Calculated properties

Formula; Space group; Functional; Result
Ca2NiRh4Sb3; P-4m2; r²SCAN; "ω_p 3.19 eV; square root of the mean-square Fermi velocity 3.64 ×10⁵ m/s; figure of merit ρ_0λ 19.9 ×10⁻¹⁶ Ω m²; min. plasma freq. 2.81 eV; max. plasma freq. 3.36 eV; resistivity–mean free path product along the best axis 17.9 ×10⁻¹⁶ Ω m²"
HfPd6Cu2; C2/m, monoclinic; r²SCAN; "ω_p 3.92 eV; square root of the mean-square Fermi velocity 5.15 ×10⁵ m/s; figure of merit ρ_0λ 17.7 ×10⁻¹⁶ Ω m²; min. plasma freq. 3.49 eV; max. plasma freq. 4.63 eV; resistivity–mean free path product along the best axis 13.7 ×10⁻¹⁶ Ω m²"
Ca2Zn3Ga2; C2/m, monoclinic; r²SCAN; "ω_p 5.17 eV; square root of the mean-square Fermi velocity 7.14 ×10⁵ m/s; figure of merit ρ_0λ 14.1 ×10⁻¹⁶ Ω m²; min. plasma freq. 3.84 eV; max. plasma freq. 5.95 eV; resistivity–mean free path product along the best axis 10.9 ×10⁻¹⁶ Ω m²"
HfNi5; F-43m; r²SCAN; "ω_p 2.84 eV; square root of the mean-square Fermi velocity 2.22 ×10⁵ m/s; figure of merit ρ_0λ 16.8 ×10⁻¹⁶ Ω m²; current spin polarization 17 %"
MgZr4Pd5; P4/mmm, tetragonal; r²SCAN; "ω_p 5.20 eV; square root of the mean-square Fermi velocity 4.63 ×10⁵ m/s; figure of merit ρ_0λ 9.04 ×10⁻¹⁶ Ω m²; min. plasma freq. 4.34 eV; max. plasma freq. 5.58 eV; resistivity–mean free path product along the best axis 7.76 ×10⁻¹⁶ Ω m²"
Sr2PdZn3Sn4; P-4m2, tetragonal; r²SCAN; "ω_p 4.78 eV; square root of the mean-square Fermi velocity 7.71 ×10⁵ m/s; figure of merit ρ_0λ 17.9 ×10⁻¹⁶ Ω m²; min. plasma freq. 3.31 eV; max. plasma freq. 5.36 eV; resistivity–mean free path product along the best axis 14.4 ×10⁻¹⁶ Ω m²"
Sc2RhPt; Fm-3m, cubic; r²SCAN; "ω_p 6.58 eV; square root of the mean-square Fermi velocity 7.28 ×10⁵ m/s; figure of merit ρ_0λ 8.58 ×10⁻¹⁶ Ω m²"
Sr2Cu4Ga3Al; P-4m2, tetragonal; r²SCAN; "ω_p 5.21 eV; square root of the mean-square Fermi velocity 6.66 ×10⁵ m/s; figure of merit ρ_0λ 12.6 ×10⁻¹⁶ Ω m²; min. plasma freq. 3.89 eV; max. plasma freq. 5.76 eV; resistivity–mean free path product along the best axis 10.1 ×10⁻¹⁶ Ω m²"
SrCa2LaCo; P4/mmm, tetragonal; r²SCAN; "ω_p 2.35 eV; square root of the mean-square Fermi velocity 3.81 ×10⁵ m/s; figure of merit ρ_0λ 35.7 ×10⁻¹⁶ Ω m²; min. plasma freq. 1.98 eV; max. plasma freq. 2.96 eV; resistivity–mean free path product along the best axis 22.6 ×10⁻¹⁶ Ω m²"
VO2Te; C2/m; r²SCAN+U; "ω_p 5.64 eV; square root of the mean-square Fermi velocity 7.61 ×10⁵ m/s; figure of merit ρ_0λ 14.1 ×10⁻¹⁶ Ω m²; min. plasma freq. 1.46 eV; max. plasma freq. 7.12 eV; resistivity–mean free path product along the best axis 9.70 ×10⁻¹⁶ Ω m²"
BaMg11; I4_1/amd, tetragonal; r²SCAN; "ω_p 2.99 eV; square root of the mean-square Fermi velocity 5.49 ×10⁵ m/s; figure of merit ρ_0λ 33.1 ×10⁻¹⁶ Ω m²; min. plasma freq. 2.72 eV; max. plasma freq. 3.11 eV; resistivity–mean free path product along the best axis 30.7 ×10⁻¹⁶ Ω m²"
MnTi4S8; C2/m, monoclinic; r²SCAN; "ω_p 1.76 eV; square root of the mean-square Fermi velocity 2.81 ×10⁵ m/s; figure of merit ρ_0λ 48.2 ×10⁻¹⁶ Ω m²; min. plasma freq. 0.93 eV; max. plasma freq. 2.61 eV; resistivity–mean free path product along the best axis 23.8 ×10⁻¹⁶ Ω m²"